DFT results

crystal & space group & functional & total spin moment [μB/formula unit] \\
\hline
cubic Ti-Cr-Mn compound TiCr$_{2}$Mn & F$\bar{4}$3m & r²SCAN & 0.83 \\
Ba4Mo3Se7 & Fm-3m & r²SCAN & 0.00 \\
cubic manganese ruthenium cobalt silicide MnRuCoSi & F$\bar{4}$3m & PBEsol & 4.00 \\
cubic thorium platinum arsenide Th$_{3}$Pt$_{3}$As$_{4}$ & I$\bar{4}$3d & r2SCAN+rVV10 & 0.00 \\